Within SevenNet-0 (machine-learned potential), LaCu2AsP (space group I4mm) (remark: doubtful: it relaxed to a cell whose proportions differ from the given one's by over 8%) is found to have a lowest zone-center optical phonon frequency (negative if imaginary) of 29.24 cm-1. HfMnCoPt (space group Pmmm) was studied in r²SCAN (remark: doubtful: it relaxed to a cell whose proportions differ from the given one's by over 8%), where its lowest zone-center optical phonon frequency (negative if imaginary) equals 96.05 cm-1. Within r²SCAN, ZrAuIn (space group P63mc) is found to have a lowest zone-center optical phonon frequency (negative if imaginary) of 65.04 cm-1. Within HISS, NbNi2Si3 (space group P-4m2) (on the lattice of VNi2Si3) is found to have a lowest zone-center optical phonon frequency (negative if imaginary) of 162.9 cm-1. GaCl2I (space group P-1) was studied in HSE06+D3, where its lowest zone-center optical phonon frequency (negative if imaginary) equals 28.48 cm-1. Y2In (space group P63/mmc) (+2.4% uniaxial strain along [1-100], other dimensions held) was studied in PET-OMat-S (machine-learned potential), where its lowest zone-center optical phonon frequency (negative if imaginary) equals 60.81 cm-1. Ge2As2Te5 (space group P-3m1) (-2.25% uniaxial strain along [11-20], other dimensions held) was studied in rVV10, where its lowest zone-center optical phonon frequency (negative if imaginary) equals -76.02 cm-1. ordered PdIn0.5Ga0.5 (space group Fm-3m) was studied in PBEsol, where its lowest zone-center optical phonon frequency (negative if imaginary) equals 105.2 cm-1. Within PET-MAD-S 1.6 (machine-learned potential), Rb2NbF4 (space group I4/mmm) is found to have a lowest zone-center optical phonon frequency (negative if imaginary) of -33.69 cm-1. Within PBEsol, Pd2Ni2GeSi (space group P4mm) is found to have a lowest zone-center optical phonon frequency (negative if imaginary) of 115.4 cm-1. Cu2O (space group Pn-3m) was studied in PET-MAD-S 1.6 (machine-learned potential), where its lowest zone-center optical phonon frequency (negative if imaginary) equals 64.66 cm-1. Within HSE06, TaMo7 (space group P4/mmm) is found to have a lowest zone-center optical phonon frequency (negative if imaginary) of 141.0 cm-1. Within PBEsol, Cs3RbAs4H4 (space group P1) (at 3 GPa) is found to have a lowest zone-center optical phonon frequency (negative if imaginary) of 44.76 cm-1. Within PET-MAD-S 1.6 (machine-learned potential), Na2HPS4 (space group P1) is found to have a lowest zone-center optical phonon frequency (negative if imaginary) of 68.38 cm-1. Within HSE06, Hf4CoAg (space group P4/mmm) is found to have a lowest zone-center optical phonon frequency (negative if imaginary) of 58.70 cm-1. Within HSE06+D3(BJ), AgBrCl (space group P21/m) (+2% uniaxial strain along [010], other dimensions held) is found to have a lowest zone-center optical phonon frequency (negative if imaginary) of 28.68 cm-1. Rh2PtCoAl4 (space group R-3m) was studied in r²SCAN, where its lowest zone-center optical phonon frequency (negative if imaginary) equals 125.5 cm-1. Within PET-OMat-S (machine-learned potential), NiW3 (space group Fm-3m) is found to have a lowest zone-center optical phonon frequency (negative if imaginary) of 117.0 cm-1. Within PBEsol, Ba2Pd4AuBi3 (space group P-4m2) is found to have a lowest zone-center optical phonon frequency (negative if imaginary) of -40.30 cm-1. Mo3Cr (space group Immm) was studied in SevenNet-0 (machine-learned potential), where its lowest zone-center optical phonon frequency (negative if imaginary) equals 109.3 cm-1. ordered SrAs0.25P2.75 (space group P1) (on the lattice of Ba4AsP11) was studied in HSE06, where its lowest zone-center optical phonon frequency (negative if imaginary) equals 44.60 cm-1. Within PBEsol, MgLiVO4 (space group Cmcm) (at 5 GPa) is found to have a lowest zone-center optical phonon frequency (negative if imaginary) of 106.9 cm-1. Within MACE-MPA-0+D3(BJ) (machine-learned potential), CsPbBr3 (space group R-3c) (+3% biaxial strain in the (0001) plane) is found to have a lowest zone-center optical phonon frequency (negative if imaginary) of 12.76 cm-1. Ti5Te (space group Cmmm) (at 8 GPa) was studied in PBEsol, where its lowest zone-center optical phonon frequency (negative if imaginary) equals -81.81 cm-1.